Calculated properties

r²SCAN predicts that calcium beryllium silicide (Ca2BeSi3) in No. 191 (spin-orbit: if heavy) has an electron-phonon-coupling-weighted log-average phonon energy of 21.3 meV, a clean-limit London penetration depth (r2SCAN, with any spin-orbit correction) of 71 nm, a clean-limit coherence length (r2SCAN, with any SOC correction) of 374 nm, a r2SCAN Fermi-surface spread of the superconducting gap Δk, including any spin-orbit correction of 116 % and a product λ⟨ω²⟩ of EPC constant and mean square phonon frequency in r2SCAN, with any SOC correction of 358 meV².
PBEsol gives bismuth telluride (Bi3Te4) in No. 166 an electron-phonon-coupling-weighted log-average phonon energy of 6.4 meV, an intrinsic London penetration depth of 57 nm, a ξ_clean of 393 nm, a relative width of the superconducting gap distribution on the Fermi surface of 32 % and a λep⟨(ħω)²⟩ of 50 meV².
PBEsol predicts that hafnium zirconium titanium nitride (Hf2ZrTiN4) in No. 166 has an electron-phonon-coupling-weighted log-average phonon energy of 29.4 meV, an intrinsic London penetration depth of 38 nm, a ξ_clean of 84 nm, a relative width of the superconducting gap distribution on the Fermi surface of 39 % and a λep⟨(ħω)²⟩ of 1061 meV².